Computed values

Formula	Space group	System	Theory	Remark	Result	experimental value
kyanite (Al₂SiO₅)	-	substitutional chlorine impurity at the oxygen site, Wyckoff position 2i (0.32, 0.12, 0.32), at the chemical potential limit that most favours the defect	r2SCAN with HSE06 band edges	further charges may be stable	formation energy with the Fermi level at midgap 2.79 eV	-
C₁₆H₈Br₂F₄N₂	P-1, no. 2	-	r2SCAN+rVV10	-	conduction-band effective mass at 15° from [111] 6.2 m_e; conduction-band effective mass at 8° from [01−1] 8.4 m_e; effective mass m_n* for electrons 12° away from the a axis 25 m_e	-
HfAgZn₂	Cmcm, no. 63	-	r²SCAN	-	N(E_F) 0.52 per eV per atom	-
La₄MgCo	F-43m, no. 216	-	r²SCAN	-	La–Co nearest-neighbor distance 2.89 Å; shortest Mg–Mg bond length 3.11 Å; La–Mg nearest-neighbor distance 3.47 Å	-
C₁₃H₈ClF₂NO	P-1, no. 2	-	r2SCAN+rVV10	-	occupation n_2p per C atom 2.7; mean energy of the filled carbon 2p states measured from the valence band edge -5.30 eV; occupation n_1s per H atom 0.7; mean energy of the filled hydrogen 1s states measured from the valence band edge -6.46 eV; occupation n_2p per O atom 4.7; mean energy of the filled oxygen 2p states measured from the valence band edge -3.52 eV	-
In₃GaSe₃S	R3m, no. 160	at 1 GPa	r2SCAN+D3(BJ)	-	lowest zone-center optical phonon frequency (negative if imaginary) 22.01 cm-1	-
CaPd₂Ag₄	I4/mmm, no. 139	-	r²SCAN	-	bandwidth of hyperbolic dispersion 0.00 eV; absorptive part ε_2 of the interband dielectric function averaged from 800 to 2500 nm 36	-
Sn2PtS6	C2/m	-	DD-r2SCANH	-	calculated band gap E_g 2.40 eV	-
PbGeN₆Br₂	Pm, no. 6	-	PBEsol	-	average distance between Pb and its 5 nearest neighbours 2.726 Å; average distance between Ge and its 5 nearest neighbours 2.636 Å	-
NaSc3(H2PO3)6(HPO3)2	P-1	-	r²SCAN	-	Pugh ratio (K/G) 1.67; longitudinal sound velocity 4.85 km s⁻¹; shear wave velocity 2.80 km s⁻¹; average sound velocity 3.11 km s⁻¹; Θ_D 410 K; amorphous limit of the lattice thermal conductivity 1.1 W m⁻¹ K⁻¹	-
zinc-blende AlAs	F-43m, no. 216	-	HSE06+D3	-	calculated band gap E_g 2.04 eV	band gap = 2.17 eV (indirect, approximate)
SrNp₂N₄	Cmcm, no. 63	-	r²SCAN	-	Np-site μ_spin magnitude (incl. SOC) 1.67 μB	-